{"compound": "rhombohedral scandium fluoride", "space_group": "#167", "method": "r2SCAN", "electronic permittivity": 2.15, "ionic permittivity": 5.35, "refractive index": 1.47, "birefringence": 0.003, "reflectance below the gap": 0.036, "electronic polarisability [Å³ per formula unit]": 4.22, "measured": "ScF3 (Pm-3m): refractive index = 1.401 (at 589 nm)"}
{"compound": "Na8Li(CN2)3(N3)3", "space_group": "#123", "method": "r2SCAN", "electronic permittivity": 2.61, "lowest optical vibration [cm⁻¹]": -35, "highest vibration at Γ, with the longitudinal shift [cm⁻¹]": 2158}
{"compound": "CdZn3Te4", "space_group": "#215", "method": "HSE06", "electronic permittivity": 7.29, "refractive index": 2.70, "birefringence": 0.000, "reflectance below the gap": 0.211, "electronic polarisability [Å³ per formula unit]": 38.4}
{"compound": "BaTe2O6", "space_group": "#63", "method": "r2SCAN", "electronic permittivity": 4.16, "ionic permittivity": 22.8, "refractive index": 2.04, "birefringence": 0.266, "reflectance below the gap": 0.117, "electronic polarisability [Å³ per formula unit]": 16.2}
{"compound": "Zn5Se4S", "space_group": "R3m", "method": "r2SCAN", "electronic permittivity": 6.21, "ionic permittivity": 3.13, "refractive index": 2.49, "birefringence": 0.003, "reflectance below the gap": 0.183, "electronic polarisability [Å³ per formula unit]": 33.5}
{"compound": "CrP5O15", "space_group": "#11", "method": "r2SCAN+U+rVV10 shifted to the HSE06 gap", "electronic permittivity": 3.76, "birefringence at long wavelengths": 0.649, "birefringence at 589 nm": 1.747, "onset of direct absorption at 1 per μm [eV]": 1.51, "computed onset above band gap [eV]": 0.00, "onset of direct absorption at 10 per μm [eV]": 1.53}
{"compound": "phosgenite-type lead bromocarbonate", "method": "r2SCAN", "electronic permittivity": 4.84, "refractive index": 2.20, "birefringence": 0.037, "reflectance below the gap": 0.141, "electronic polarisability [Å³ per formula unit]": 21.5, "highest polar longitudinal frequency [cm-1]": 1564}
{"compound": "K2NiAs2", "space_group": "Cmcm", "method": "r2SCAN and r2SCAN+rVV10", "electronic permittivity": 8.24, "ionic permittivity": 4.01, "refractive index": 2.87, "birefringence": 0.741, "reflectance below the gap": 0.234, "electronic polarisability [Å³ per formula unit]": 21.6}
{"compound": "CdAlSbTe", "space_group": "#160", "method": "HSEsol", "electronic permittivity": 8.73, "lowest optical vibration at Γ [cm⁻¹]": 27, "highest vibration at Γ, with the longitudinal shift [cm⁻¹]": 328}
{"compound": "Rb2PO3F (rubidium monofluorophosphate)", "space_group": "#62", "method": "HSE06", "electronic permittivity": 2.19, "refractive index": 1.48, "birefringence": 0.024, "reflectance below the gap": 0.038, "electronic polarisability [Å³ per formula unit]": 8.61}
{"compound": "Te2SO7", "space_group": "#31", "method": "HSE06", "electronic permittivity": 3.67, "refractive index": 1.92, "birefringence": 0.025, "reflectance below the gap": 0.099, "electronic polarisability [Å³ per formula unit]": 16.0}
{"compound": "Ca2Nb2O7 (calcium pyroniobate)", "space_group": "#36", "method": "r2SCAN", "electronic permittivity": 4.38, "ionic permittivity": 31.3, "refractive index": 2.09, "birefringence": 0.103, "reflectance below the gap": 0.125, "electronic polarisability [Å³ per formula unit]": 18.1, "measured": "Ca2Nb2O7 (P21): refractive index = 2.17 (single crystal, greatest principal value)"}
{"compound": "AgTi6Nb3O20", "space_group": "#5", "method": "HSE06", "electronic permittivity": 5.13, "lowest optical vibration at Γ [cm⁻¹]": -60, "highest vibration at Γ, with the longitudinal shift [cm⁻¹]": 904}
{"compound": "Ca2MgAs2", "space_group": "#36", "method": "HSE06", "electronic permittivity": 7.67, "refractive index": 2.77, "birefringence": 0.014, "reflectance below the gap": 0.220, "electronic polarisability [Å³ per formula unit]": 20.6}
{"compound": "Si17C18", "space_group": "#146", "method": "r2SCAN", "electronic permittivity": 6.66, "lowest optical vibration at Γ [cm⁻¹]": 172, "highest vibration at Γ, with the longitudinal shift [cm⁻¹]": 981, "mean frequency of the polar vibrations [cm⁻¹]": 805}
{"compound": "La3AgGeS7", "space_group": "#173", "method": "r2SCAN", "electronic permittivity": 6.71, "lowest optical vibration at Γ [cm⁻¹]": 35, "highest vibration at Γ, with the longitudinal shift [cm⁻¹]": 429, "largest principal static permittivity": 16.2}
{"compound": "YBiTe3", "space_group": "#160", "method": "r2SCAN and r2SCAN+rVV10", "electronic permittivity": 13.2, "ionic permittivity": 17.5, "refractive index": 3.63, "birefringence": 0.519, "reflectance below the gap": 0.323, "electronic polarisability [Å³ per formula unit]": 33.1}
{"compound": "Au3SbS3", "space_group": "#161", "method": "r2SCAN", "electronic permittivity": 9.76, "ionic permittivity": 2.55, "refractive index": 3.12, "birefringence": 0.008, "reflectance below the gap": 0.265, "electronic polarisability [Å³ per formula unit]": 28.5}
{"compound": "TlSmS2", "space_group": "#166", "method": "r2SCAN and r2SCAN+rVV10", "electronic permittivity": 6.69, "ionic permittivity": 15.2, "refractive index": 2.59, "birefringence": 0.073, "reflectance below the gap": 0.196, "electronic polarisability [Å³ per formula unit]": 16.8}
{"compound": "Pb2MnWO6 (lead manganese tungstate)", "space_group": "#225", "method": "r2SCAN+U and HSE06", "remark": "has imaginary modes", "electronic permittivity": 5.92, "refractive index": 2.43, "birefringence": 0.000, "reflectance below the gap": 0.174, "electronic polarisability [Å³ per formula unit]": 19.7, "highest polar longitudinal frequency [cm-1]": 711}
{"compound": "AgMnSnS4", "space_group": "#74", "method": "HSE06", "electronic permittivity": 9.42, "refractive index": 3.07, "birefringence": 0.373, "reflectance below the gap": 0.259, "electronic polarisability [Å³ per formula unit]": 25.8}
{"compound": "CaMnTeO6", "space_group": "P-31c", "method": "HSE06", "electronic permittivity": 3.98, "refractive index": 2.00, "birefringence": 0.365, "reflectance below the gap": 0.111, "electronic polarisability [Å³ per formula unit]": 13.3}
{"compound": "AgCoPdO4", "space_group": "#74", "method": "HSE06", "electronic permittivity": 8.50, "refractive index": 2.92, "birefringence": 0.462, "reflectance below the gap": 0.239, "electronic polarisability [Å³ per formula unit]": 13.4}
{"compound": "AgGa5Se4S4", "space_group": "#111", "method": "r2SCAN", "electronic permittivity": 6.28, "ionic permittivity": 3.32, "refractive index": 2.51, "birefringence": 0.011, "reflectance below the gap": 0.184, "electronic polarisability [Å³ per formula unit]": 50.1}
{"compound": "perovskite iron(II) titanate", "space_group": "#62", "method": "r2SCAN+U and HSE06", "remark": "has imaginary modes", "electronic permittivity": 6.11, "refractive index": 2.47, "birefringence": 0.022, "reflectance below the gap": 0.180, "electronic polarisability [Å³ per formula unit]": 7.63, "highest polar longitudinal frequency [cm-1]": 759, "measured": "FeTiO3 (ilmenite, R-3): refractive index = 2.7 (at 589 nm, in the basal plane)"}
{"compound": "Sr6Sc2Al4O15", "space_group": "C2", "method": "HSE06", "electronic permittivity": 3.24, "refractive index": 1.80, "birefringence": 0.012, "reflectance below the gap": 0.082, "electronic polarisability [Å³ per formula unit]": 37.4}
{"compound": "BiGaGeO5", "space_group": "#15", "method": "HSE06", "electronic permittivity": 4.38, "refractive index": 2.09, "birefringence": 0.062, "reflectance below the gap": 0.125, "electronic polarisability [Å³ per formula unit]": 12.4}
{"compound": "CsAs4F13", "space_group": "#82", "method": "r2SCAN", "electronic permittivity": 2.27, "ionic permittivity": 7.48, "refractive index": 1.51, "birefringence": 0.020, "reflectance below the gap": 0.041, "electronic polarisability [Å³ per formula unit]": 21.7}
{"compound": "Ag2AlBSe4", "space_group": "#82", "method": "HSE06", "electronic permittivity": 6.59, "refractive index": 2.57, "birefringence": 0.080, "reflectance below the gap": 0.193, "electronic polarisability [Å³ per formula unit]": 27.1}
{"compound": "ScSnF5", "space_group": "#15", "method": "r2SCAN", "remark": "has imaginary modes", "electronic permittivity": 2.68, "refractive index": 1.64, "birefringence": 0.088, "reflectance below the gap": 0.058, "electronic polarisability [Å³ per formula unit]": 9.65, "highest polar longitudinal frequency [cm-1]": 614}
{"compound": "Y2Si4CN6", "space_group": "#14", "method": "HSE06", "electronic permittivity": 5.00, "refractive index": 2.24, "birefringence": 0.036, "reflectance below the gap": 0.146, "electronic polarisability [Å³ per formula unit]": 20.7}
{"compound": "alpha-cesium chloride", "method": "r2SCAN and r2SCAN+rVV10", "electronic permittivity": 2.77, "ionic permittivity": 3.91, "refractive index": 1.66, "birefringence": 0.000, "reflectance below the gap": 0.062, "electronic polarisability [Å³ per formula unit]": 6.04, "measured": "electronic permittivity = 2.6 (table mostly at 300 K), refractive index = 1.6418 (cubic, at 589 nm, 298 K)"}